{"compound": "Ag3CrCl7", "space_group": "Cm, no. 8", "method": "HSE06 hybrid DFT", "calculated gap of one spin [eV]": 3.82}